Calculated properties

Crystal; Space group; Functional; Result
Ga4Al2PSb5; R3; PBEsol; "unit-cell volume (hexagonal axes, Z = 3) 979.0 Å³; volume per atom 27.19 Å³"
calcium fluoride (CaF2); Pnma; PET-MAD-S 1.6 (machine-learned potential); "unit-cell volume 147.7 Å³; number of formula units Z 4"
LiYbW2O8; P2/c; RPBE; "unit-cell volume 311.8 Å³; number of atoms in the cell 24"
Sc2Rh4Ag2B; I4/mmm; BEEF-vdW; "unit-cell volume (18 atoms) 277.6 Å³; volume per atom 15.42 Å³"
ordered Bi4Te0.5Se1.5S; Pm; r2SCAN+D3(BJ); "unit-cell volume 428.6 Å³; number of atoms in the cell 14"
K2CaTa2O7; I4/mmm; r2SCAN; unit-cell volume (Z = 2) 339.4 Å³
lithium nickel oxide (LiNiO2); C2/m; r2SCAN+U; unit-cell volume (Z = 2) 66.56 Å³
Sr2CoAuP; P4/mmm; LDA; unit-cell volume (Z = 1) 128.0 Å³
YAlAs2; I-42d; HSE06+D3; unit-cell volume (16 atoms) 357.1 Å³
HfMoC2; R3m; r2SCAN+SOC; unit-cell volume (hexagonal axes, Z = 3) 136.8 Å³
CoGeSi; P2_1/m; PBEsol; unit-cell volume (Z = 2) 80.14 Å³
CuZn2GaS4; I-42m; r2SCAN+rVV10; unit-cell volume (Z = 2) 301.6 Å³
Ba2As2O5; P21/c; SevenNet-l3i5 (machine-learned potential); unit-cell volume (Z = 2) 336.5 Å³
ZnHgS2; P-4m2; PBE+D3; "unit-cell volume 89.80 Å³; number of formula units Z 1"
La2BeO4; Pnma; HSE06; "unit-cell volume 427.0 Å³; number of atoms in the cell 28"
C6H6IP; P2_1/m; HSE06+D3; "unit-cell volume (28 atoms) 394.3 Å³; volume per atom 14.08 Å³"
copper magnesium tin sulfide (Cu2MgSnS4); Pm; r2SCAN; unit-cell volume (Z = 1) 148.8 Å³
L12 ScRh3; -; revPBE+D3; "unit-cell volume 57.52 Å³; number of atoms in the cell 4"
Li2Ni5O9; P1; r2SCAN; "unit-cell volume 299.5 Å³; number of formula units Z 2"
LaCu4In; Cmmm; SOGGA; unit-cell volume (12 atoms) 201.4 Å³
CdZn4Se4Te; Imm2; r2SCAN; "unit-cell volume 499.5 Å³; number of formula units Z 2"
SmPt2B2C; I4mm; r2SCAN; unit-cell volume (Z = 2) 160.2 Å³
high tridymite (silica); -; PBE; "unit-cell volume (12 atoms) 207.9 Å³; volume per atom 17.33 Å³"
Ti2PSn; P63/mmc; PBEsol; "unit-cell volume (Z = 2) 139.9 Å³; volume per atom 17.49 Å³"
Ti3Sn2N5; C2/m; PBEsol; "unit-cell volume 237.8 Å³; number of atoms in the cell 20"
NiGe4; P-3m1; r2SCAN; "unit-cell volume (Z = 15) 1457 Å³; volume per atom 19.42 Å³"
K2Sr3Ti4O11F2; I4/mmm; r2SCAN+rVV10; "unit-cell volume 554.0 Å³; number of atoms in the cell 44; volume per atom 12.59 Å³"
Ti2Ni3PdAl2; P-4m2; r2SCAN; "unit-cell volume 105.2 Å³; number of formula units Z 1; volume per atom 13.15 Å³"
Y2CrCoSi2C; Cm; r2SCAN; "unit-cell volume (Z = 2) 221.8 Å³; volume per atom 15.84 Å³"
Fe2RuNi2; I4mm; PBEsol; unit-cell volume (Z = 2) 112.9 Å³
V3WSi2; Fmm2; TM; "unit-cell volume 322.0 Å³; number of formula units Z 4"
RbInO2; R-3m; HSE06; unit-cell volume (hexagonal axes, 12 atoms) 185.8 Å³